Simulation summary

At the r²SCAN+rVV10 level, a (0 0 1)-oriented surface of ZrSiTe (space group P4/nmm) (terminated by Te over Zr) shows an outward shift δz of outer Te atoms with respect to mid-slab of 0.02 Å.
According to r²SCAN+rVV10 with HSE06 band edges, interstitial Te in HgBeTe2 (space group I-42d) (in the growth that favours it most) has a formation energy (E<sub>F</sub> = E<sub>g</sub>/2) of 2.59 eV.